First-principles data

CuBe7Al (#109) / DFT (r2SCAN) / conventional cell volume (36 atoms) 326.2 Å³
LaSiBi2 (#123) / r²SCAN+rVV10 / unit-cell volume 110.2 Å³ / number of formula units Z 1
SnGe3Se4 (Cm) / rev-vdW-DF2 / unit cell volume 402.8 Å³ / number of formula units Z 2 / volume per atom 25.18 Å³
L12 LaPb3 / DFT (PBEsol) / unit cell volume 115.8 Å³ / number of formula units Z 1 / volume per atom 28.95 Å³